- TaP (P63/mmc): DFT-PBEsol formation energy per atom -0.95 eV atom⁻¹
- Heusler Rh2TiSn: DFT (r2SCAN) occupied Rh d-band center -3.27 eV
- hexagonal ReB2 (P63/mmc), -0.5% uniaxial strain along [0001]: DFT-PBEsol electron-phonon resistivity at 300 K 5.7 μΩ cm
- V2SCl2 (R3m): DFT (r2SCAN) ρ 3.45 g/cm3, energy relative to the most stable decomposition products 3 meV atom⁻¹, cohesive energy E_c 4.53 eV atom⁻¹